Computed values

We ran PET-OMat-S (machine-learned potential) on PS$_{2}$Sc$_{4}$Si [Cccm, #66] and found that its VRH shear modulus G is 59.70 GPa, its VRH-averaged elastic modulus E is 147.5 GPa, its highest Γ-point phonon frequency of the simulation cell is 355.9 cm⁻¹, its energy relative to the ordered I-4m2 structure is 1.231 meV/atom, its ν$_{H}$ is 0.235 and its v$_{L}$ (polycrystal) is 7.169 km/s.

We ran r2SCAN meta-GGA on Cl$_{6}$PdSr [R-3m, #166] (remark: doubtful) and found that its mean high-frequency relative permittivity is 5.129 and its long-wavelength refractive index n$_{∞}$ averaged over polarisation directions is 2.265.

When C$_{26}$H$_{26}$Cd$_{2}$N$_{4}$O$_{10}$ [P-1, #2] is calculated with r2SCAN+rVV10, the N 2p orbital occupancy per atom is 3.5, the mean energy of the filled nitrogen 2p states measured from the valence band edge is -4.68 eV, the H 1s orbital occupancy per atom is 0.6, the mean energy of the filled hydrogen 1s states measured from the valence band edge is -5.75 eV, the Cd 4d orbital occupancy per atom is 10 and the mean energy of the filled cadmium 4d states measured from the valence band edge is -6.18 eV.

When Ta2NbRh [P4/mmm] is calculated with r2SCAN meta-GGA, the unscreened intraband plasma energy is 5.25 eV, the minimum unscreened plasma energy over polarizations is 4.37 eV, the energy of the lowest plasmon mode is 21.98 eV, the localized surface plasmon resonance quality factor −ε$_{1}$/ε$_{2}$ at 633 nm is 0.32, the opaque-surface solar absorptance α$_{sol}$ is 34 % and the VLT (10 nm film) is 18 %.

When CoPt$_{8}$ [I4/mmm, #139] is calculated with PET-OMat-S (machine-learned potential), the heat of formation is -0.05 eV per atom.

When Ge$_{3}$NbSiTi [C2, #5] is calculated with PET-OMAD-S (machine-learned potential), the wavenumber of the lowest-lying optical phonon at the Brillouin zone centre (negative if imaginary) is 121.4 cm⁻¹.

We ran LC-ωPBE on AsClTe [P6$_{3}$mc, #186] and found that its computed energy band gap is 5.63 eV.

We ran r2SCAN meta-GGA on MgCdS2 [P-4m2] (at 300 K) and found that its frequency below which phonons contribute 50% of κ$_{L}$ is 37 cm⁻¹ and its frequency below which phonons contribute 90% of κ$_{L}$ is 134 cm⁻¹.

We ran r2SCAN+rVV10 on β-SeO2 [Pmc21] and found that its rms displacement of Se along the a axis at 298 K is 0.105 Å, its rms displacement of Se along the b axis at 298 K is 0.107 Å, its 298 K rms displacement ⟨u_c²⟩^(1/2) of selenium atoms is 0.109 Å, its rms displacement of O along the a axis at 298 K is 0.128 Å, its rms displacement of O along the b axis at 298 K is 0.133 Å and its 298 K rms displacement ⟨u_c²⟩^(1/2) of oxygen atoms is 0.137 Å.

When IrMnSi [Pnma, #62] is calculated with r2SCAN meta-GGA, the nearest-neighbour bond length d(Ir–Si) is 2.34 Å and the nearest-neighbour bond length d(Mn–Si) is 2.68 Å.

We ran r2SCAN+rVV10 on Cs$_{2}$Te$_{2}$ [P-62m, #189] and found that its average Cs Bader charge is 0.76 e and its average Te Bader charge is -0.76 e.

When InIr$_{2}$O$_{6}$ [P2$_{1}$/m, #11] is calculated with r2SCAN meta-GGA, the main component V$_{zz}$ of the EFG tensor at In is -5.16 ×10²¹ V/m², the electric field gradient asymmetry η at the indium nucleus is 0.03, the modulus of the indium nuclear quadrupole coupling e²Qq/h is 96.3 MHz and the highest In NQR frequency is 16.1 MHz.

When As$_{2}$Cu$_{2}$Li$_{2}$Sr [R-3m, #166] is calculated with r2SCAN meta-GGA, the nearest-neighbour bond length d(Cu–As) is 2.43 Å, the nearest-neighbour bond length d(Li–As) is 2.65 Å and the nearest-neighbour bond length d(Sr–As) is 3.23 Å.

We ran r2SCAN meta-GGA on Pt$_{2}$RhSc$_{3}$ [Cmmm, #65] and found that its ρλ along the worst axis is 9.24 ×10⁻¹⁶ Ω m².

When AsCu$_{5}$Ti [P4/mmm, #123] is calculated with DFT (PBEsol), the heat of formation is 0.11 eV per atom.

We ran WC on a (11-20) slab of ordered In$_{0.5}$Ga$_{0.5}$P [R-3m, #166] (8.0 Å film) and found that its surface electron affinity χ is 3.92 eV.

We ran HSE06 hybrid DFT on the aluminum-tantalum pair (Al$_{Hf}$–Ta$_{Hf}$) in HfO$_{2}$ [Pca2$_{1}$, #29] (remark: some electrons of Al_Hf–Ta_Hf(-3) may be the host's own) and found that its E(−2/−3) - E$_{VBM}$ is 5.35 eV and its E$_{CBM}$ - E(−2/−3) is 0.73 eV.

When ordered MnGa$_{0.5}$Al$_{0.5}$ [Pmmm, #47] is calculated with r2SCAN meta-GGA, the nearest-neighbour bond length d(Mn–Al) is 2.67 Å and the nearest-neighbour bond length d(Mn–Ga) is 2.67 Å.

When the In$_{0.5}$Ga$_{0.5}$As$_{0.0625}$P$_{0.9375}$/Zn$_{0.6875}$Cd$_{0.3125}$S$_{0.625}$Se$_{0.375}$ heterojunction, pseudomorphic on Ge(110) is calculated with HSE06 + spin-orbit coupling, the ΔE$_{v}$ (In$_{0.5}$Ga$_{0.5}$As$_{0.0625}$P$_{0.9375}$ relative to Zn$_{0.6875}$Cd$_{0.3125}$S$_{0.625}$Se$_{0.375}$) is 0.774 eV, the computed band gap E$_{g}$ of In$_{0.5}$Ga$_{0.5}$As$_{0.0625}$P$_{0.9375}$ is 1.863 eV and the computed band gap E$_{g}$ of Zn$_{0.6875}$Cd$_{0.3125}$S$_{0.625}$Se$_{0.375}$ is 2.335 eV.

We ran r2SCAN+rVV10 on Bi$_{2}$CaLa$_{3}$ [P-4m2, #115] and found that its Bi 6p orbital occupancy per atom is 3.8 and its E$_{F}$-referenced center of mass of the occupied Bi 6p partial DOS is -2.56 eV.

When Co$_{2}$Si$_{2}$U [Fmmm, #69] (+3% biaxial strain in the (001) plane) is calculated with r2SCAN meta-GGA, the magnetization M is 0.32 μB per atom.

When Ca2Ag4InAl3 [P-4m2] is calculated with r2SCAN meta-GGA, the ħω_p is 5.60 eV, the root-mean-square Fermi velocity is 7.79 ×10⁵ m/s, the bulk resistivity × electron mean free path is 12.8 ×10⁻¹⁶ Ω m², the ħω_p,min is 4.12 eV, the Drude plasma energy (maximum over directions) is 6.22 eV and the ρλ product along the best axis is 10.4 ×10⁻¹⁶ Ω m².

When CNb$_{2}$S MAX phase [P6$_{3}$/mmc, #194] is calculated with r2SCAN meta-GGA, the 298 K rms displacement ⟨u_c²⟩^(1/2) of niobium atoms is 0.059 Å, the rms displacement of Nb perpendicular to c at 298 K is 0.069 Å, the 298 K rms displacement ⟨u_c²⟩^(1/2) of carbon atoms is 0.082 Å, the rms displacement of C perpendicular to c at 298 K is 0.074 Å, the 298 K rms displacement ⟨u_c²⟩^(1/2) of sulfur atoms is 0.064 Å and the rms displacement of S perpendicular to c at 298 K is 0.064 Å.

When CoLi$_{4}$O$_{6}$Po [C2, #5] is calculated with r2SCAN+U shifted to the HSE06 gap, the refractive index (589 nm, 31° from c) is 2.08, the n(589 nm) at 11° from the a axis is 2.23 and the refractive index for 589 nm light polarised parallel to the b-axis is 2.27.